Calculated properties

Sn4AuAs2 in P-1 was studied in r²SCAN+rVV10, where its elastic modulus c44 equals 13.3 GPa, its elastic modulus c55 equals 17.6 GPa, its elastic modulus c66 equals 25.5 GPa, its elastic modulus c14 equals 0.1 GPa, its elastic modulus c15 equals 1.0 GPa and its elastic modulus c16 equals 4.9 GPa. Pt6RhRu in P4/mmm was studied in r2SCAN, where its electric field gradient (EFG) V_zz at ruthenium nuclei equals -1.06 ×10²¹ V/m², its ruthenium electric field gradient (EFG) asymmetry parameter equals 0.89, its Ru NQCC (absolute value) equals 11.8 MHz, its highest Ru NQR frequency equals 3.19 MHz and its electric field gradient (EFG) V_zz at rhodium nuclei equals 0.54 ×10²¹ V/m².